r2SCAN+rVV10 gives Cs2Mn4Sb3H (Amm2) a net magnetic moment μ of 0.0 μB per atom.
r²SCAN gives BaLaAlO4 (I4mm) a net magnetic moment μ of 0.0 μB per atom.
GGA-PBE gives cubic YCs₃F₆ (Fm-3m, #225) a net magnetic moment μ of 0.0 μB per atom.
r2SCAN+rVV10 predicts that rhombohedral rubidium germanium triiodide (RbGeI₃) (R3c, #161) has a net magnetic moment μ of 0.0 μB per atom.
r²SCAN gives tetragonal Cd₂Pt₃NaH (P4/mmm, #123) a net magnetic moment μ of 0.0 μB per atom.
r²SCAN predicts that Rh2IrH2 (I4/mmm) has a net magnetic moment μ of 0.3 μB per atom.
r²SCAN predicts that tetragonal PdRhMnAs (P4/nmm, #129) has a net magnetic moment μ of 1.1 μB per atom.
HSE06+D3 gives trigonal ScAgP₂S₆ (P-31c, #163) a net magnetic moment μ of 0.0 μB per atom.
r2SCANh predicts that hexagonal AuYO₂ (P6₃/mmc, #194) has a net magnetic moment μ of 0.0 μB per atom.
r2SCAN+U predicts that CsMnF6 (Pa-3) (remark: the magnetic order is undecided) has a net magnetic moment μ of 0.2 μB per atom.
r²SCAN gives cubic Ir₃TaB (Pm-3m, #221) a net magnetic moment μ of 0.0 μB per atom.
GGA-PBE gives orthorhombic RbCsSe (Pnma, #62) a net magnetic moment μ of 0.0 μB per atom.
r²SCAN gives orthorhombic Mn₃BN (Cmcm, #63) a net magnetic moment μ of 0.0 μB per atom.
r²SCAN gives tetragonal Ta₂Ti₂HfSb (P4/mmm, #123) a net magnetic moment μ of 0.0 μB per atom.
r²SCAN gives cubic Ti₃Y₂Ca₃O₁₂ (Ia-3d, #230) a net magnetic moment μ of 0.0 μB per atom.
GGA-PBE gives tetragonal Np₄As₂Te (I-42d, #122) a net magnetic moment μ of 2.7 μB per atom.